Computed values

r2SCAN meta-GGA run on tetragonal ZnCuNb2 (space group P4/mmm, tetragonal) finished: real part of the dielectric function at 633 nm = 2.2, imaginary part of the dielectric constant at a wavelength of 633 nm = 18